First-principles data

formula, space group, case, method, remark, final-state energy for H2O dissociation onto adjacent sites (r2SCAN) [eV]
Nb3Au, P4/nmm, (001) surface, r2SCAN meta-GGA, "on (001), O next to Au, H to Au and Nb", 0.28